blue bronze K3Mo10O30 / vdW-DF-cx / cell volume 1222 Å³ / number of atoms in the cell 86 / volume per atom 14.21 Å³
NaCl2 (space group I4/mmm) / r2SCAN+D4 / cell volume 320.8 Å³ / number of atoms in the cell 12
calcite-type lutetium orthoborate / r2SCAN meta-GGA / cell volume (hexagonal axes) 340.2 Å³ / number of atoms in the cell 30 / volume per atom 11.34 Å³
LiMgSbO4 (space group I-4) / r2SCAN meta-GGA / cell volume 1251 Å³ / number of formula units Z 16
Co2BeSi (space group Fm-3m) / r2SCAN meta-GGA / cell volume 150.2 Å³ / number of formula units Z 4
SnGeSi4 (space group P-3m1) / r2SCAN meta-GGA / cell volume 272.4 Å³ / number of atoms in the cell 12
La2Ni3PdZn3Ge3 (space group P3m1) / DFT (PBEsol) / cell volume 198.4 Å³ / number of formula units Z 1 / volume per atom 16.53 Å³
ordered Na0.5Li0.5Ta0.5Nb0.5O3 (space group R3) / MACE-MPA-0 (machine-learned potential) / cell volume (hexagonal axes) 376.2 Å³ / number of atoms in the cell 30 / volume per atom 12.54 Å³